DFT results

t-Se; PBE+D3(BJ); volume of the conventional unit cell: 72.59 Å³; number of atoms in the cell: 3